First-principles data

r²SCAN run on AgCu2VSe4 (silver copper vanadium selenide) (P-42m, No. 111) finished: formation energy relative to the convex hull = 0.0 meV per atom, E_coh = 3.70 eV per atom, density = 5.21 g/cc